crystal; space group; case; theory; remark; result
Ni4FeS4; I-42m; -; DFT-r2SCAN; -; "field gradient Vzz (Fe) 0.50 ×10²¹ V/m²; field gradient's asymmetry (Fe) 0.00; field gradient Vzz (S) 2.07 ×10²¹ V/m²; field gradient's asymmetry (S) 0.10; quadrupole coupling size (S) 3.47 MHz; highest NQR line (S) 1.74 MHz"
Na3MnH7 (sodium manganese hydride); Fmm2; -; DFT-HSE06; -; computed least direct gap 2.72 eV
Pt4SeS3; P-4m2; -; r2SCAN+rVV10; -; "lattice thermal conductivity in its best direction at 300 K by the Boltzmann equation in r2SCAN 49.31 W/(m K); rise in the lattice thermal conductivity in r2SCAN with dispersion forces at 300 K with one isotope of each element 2.3 %"
HfZr3W8 intermetallic; R3m; -; DFT-r2SCAN; -; "field gradient Vzz (Hf) -0.25 ×10²¹ V/m²; field gradient's asymmetry (Hf) 0.00; quadrupole coupling size (Hf) 20.7 MHz; highest NQR line (Hf) 4.44 MHz"
Sr2CuPtO6; I4/m; -; DFT-r2SCAN; -; "sizes of spin moments (with spin-orbit coupling, Cu) 0.80 μB; sizes of spin moments (with spin-orbit coupling, Pt) 0.42 μB; sizes of spin moments (with spin-orbit coupling, O) 0.21 μB; net spin moment (with spin-orbit coupling) 2.72 μB per formula unit"
AlAgSiTe4; I-4; -; PET-OMAD-S (machine-learned potential); -; volume 29.6 Å³/atom
CeMnI6; P-31m; -; r2SCAN+U+rVV10; -; magnetic moment 0.62 μB/atom
Hf3TiIn2C2; P3m1; -; phonons alone in PBEsol, at 300 K; -; mean free path of electrons at 300 K 17.0 nm
Ba2PdAu intermetallic; P4/mmm; -; DFT-r2SCAN; -; "reflectance (450 nm) 49 %; reflectance (550 nm) 46 %; reflectance (633 nm) 46 %; reflectance (650 nm) 46 %"
BaTe3; P-421m; holes; r2SCAN + spin-orbit coupling; The undoped crystal's own electrons and holes change the coefficient by 10 μV/K or more up to 10¹⁹ per cm³ at 900 K, and the second set's often at heavier doping and lower temperature too. Those values hang on the gap, and on giving electrons and holes the same relaxation time. r2SCAN usually makes a gap too narrow. HSE06 gives these bands a gap of 1.38 eV; "Seebeck coefficient at 600 K (doping 1e+18 per cm³) 759 μV/K; Seebeck coefficient at 600 K (doping 1e+19 per cm³) 561 μV/K; Seebeck coefficient at 600 K (doping 1e+20 per cm³) 364 μV/K; Seebeck coefficient at 600 K (doping 1e+21 per cm³) 173 μV/K"
Ta4CoB (tantalum cobalt boride); P4/mcc; -; DFT-r2SCAN; -; "reflectance (450 nm) 53 %; reflectance (550 nm) 55 %; reflectance (633 nm) 60 %; reflectance (650 nm) 60 %"
Bi14MoO24 (bismuth molybdenum oxide); P1; -; r2SCAN + spin-orbit coupling; -; "valence spin splitting 45 meV; conduction spin splitting 19 meV; conduction spin splitting coefficient α 0.21 eV Å"
GdHCl2; P63/mmc; -; r2SCAN+rVV10; -; "energy above hull 0.0 meV/atom; cohesive energy 4.40 eV/atom; density 4.75 g/cm³"
Pt3In0.75Zr0.25; Pm-3m; random alloy; DFT-r2SCAN; -; "mixing energy -22.9 meV/atom; interaction parameter -0.488 eV per shared site; density 17.79 g/cm³; volume above Vegard's law 0.0 %"
Sn2Te5; C2/m; -; DFT-r2SCAN; -; volume 36.7 Å³/atom
luzonite-type Ga3InP4; -; -; DFT-r2SCAN; -; mean longitudinal polar phonon 46 meV
trigonal HfS2(0001)/4H-CdBr2(0001) [4H polytype] interface; -; -; r2SCAN+rVV10 with HSE06 band edges; -; "valence offset (film less substrate) 1.31 eV; conduction offset (film less substrate) -0.73 eV"
In4GeSb2Te; I-42m; -; GW (G0W0 from HSE06); -; "computed least direct gap 0.42 eV; quasiparticle weight at valence top 0.75; quasiparticle weight at conduction bottom 0.76"
BaB2S4; Cc; -; DFT-r2SCAN; -; elastic constant (C46) -3.1 GPa
B19 PtNb; -; -; vdW-DF-cx; doubtful: it includes the strain energy of another functional's geometry; formation energy -0.67 eV/atom
LaFeGe2; P-1; -; DFT-r2SCAN; -; magnetic moment 0.00 μB/atom
BiMgTeO6; P-31c; holes; HSE06 + spin-orbit coupling; -; "Seebeck coefficient at 300 K (doping 1e+18 per cm³) 6 μV/K; Seebeck coefficient at 300 K (doping 1e+19 per cm³) 6 μV/K; Seebeck coefficient at 300 K (doping 1e+20 per cm³) 9 μV/K; Seebeck coefficient at 300 K (doping 1e+21 per cm³) 26 μV/K"
W6La4O23F; P-1; -; DFT-HSE06; -; "computed band gap with spin-orbit coupling 2.92 eV; density 6.55 g/cm³; energy above competing phases 22 meV/atom"
Hf2Ir intermetallic; Fd-3m; -; DFT-r2SCAN; -; "colour CIELAB (L*) 75; colour CIELAB (a*) 5; colour CIELAB (b*) 0.00; colour CIELAB (C*) 5"